{"formula": "Eu₂MnB₂O₆", "sg": "#12", "xc": "r²SCAN+U", "magnetic moment [Bohr magnetons per atom]": 0.82}
{"formula": "MnSr₂Si₂O₇ melilite", "xc": "r²SCAN+U", "Δa/a (%) per 1% ΔV/V": 0.29, "per cent change in c-axis length for a unit-cell volume change of 1 per cent": 0.41}
{"formula": "SnAg₃As₇", "sg": "#11", "xc": "r2SCAN", "energy of cohesion [eV/atom]": 2.92, "volumetric mass density [g cm⁻³]": 6.25, "energy of formation including the spin-orbit interaction [eV/atom]": -0.014}
{"formula": "SnIr₃Ca₂", "sg": "#166", "xc": "r2SCAN", "g(E_F) [per eV per atom]": 0.70}
{"formula": "rock-salt TiN", "sg": "Fm-3m", "xc": "linear response in r²SCAN", "electron-phonon mass enhancement parameter λ at the r2SCAN level": 0.75}
{"formula": "Ba₃Si₄P₆", "sg": "#11", "case": "temp. 300 K", "xc": "r2SCAN", "median phonon mean free path for heat conduction [nm]": 9.8, "κ-weighted median phonon speed [km/s]": 2.3, "median heat-carrier lifetime [ps]": 4.8}
{"formula": "orthorhombic lanthanum dititanate", "sg": "#36", "measured": "La2Ti2O7 (P21): optical gap 4.0 eV; La2Ti2O7 (monoclinic perovskite, P21): band gap 3.8 eV", "xc": "HSE06", "calculated E_g (direct) [eV]": 4.61, "calculated band gap with SOC [eV]": 4.44}
{"formula": "YNiGe", "sg": "Pnma", "xc": "r2SCAN", "mean energy for a set of vacant lattice sites [eV]": 1.90}
{"formula": "Sr₂SBr₂", "sg": "#164", "xc": "r²SCAN+rVV10", "E_exfol [meV Å⁻²]": 10.8}
{"formula": "Nb₂Ra₃S₇", "sg": "#139", "xc": "r²SCAN+rVV10", "calculated electronic band gap [eV]": 0.00}
{"formula": "GaLiGeSi₄As₂", "sg": "#160", "case": "(011̄5) facet", "xc": "r²SCAN+rVV10", "surface energy per unit area [J m⁻²]": 1.08}
{"formula": "NbCoLaCaO₆", "sg": "#7", "xc": "r²SCAN+U", "Nb 4d orbital occupancy per atom": 2.5, "occupied Nb 4d band center relative to the valence band maximum [eV]": -4.21, "O 2p orbital occupancy per atom": 5.0, "occupied O 2p band center relative to the valence band maximum [eV]": -2.74}
{"formula": "Pd₄MnSb", "sg": "#12", "xc": "r2SCAN", "total DOS at the Fermi energy calculated with SOC [per eV per atom]": 0.38}
{"formula": "PrPbO₂Cl", "sg": "#11", "xc": "r2SCAN", "remark": "4f levels left out", "E above hull [meV/atom]": 18, "volumetric mass density [g cm⁻³]": 6.16, "energy of formation including the spin-orbit interaction [eV/atom]": -2.457}
{"formula": "GaCuCa₂", "sg": "#225", "xc": "PBEsol", "electronic density of states near the Fermi level (within about 0.2 eV) [states/eV per atom]": 0.641, "⟨v_F⟩ [10⁵ m/s]": 5.885, "G_Hill [GPa]": 23.28, "isotropic Young's modulus in the Voigt–Reuss–Hill (VRH) scheme [GPa]": 59.25, "C11 [GPa]": 59.34, "C12 [GPa]": 35.44}
{"formula": "C14 TiZn2", "sg": "P63/mmc", "case": "(20-21) surface", "xc": "PBEsol", "surface energy per unit area [J m⁻²]": 1.78}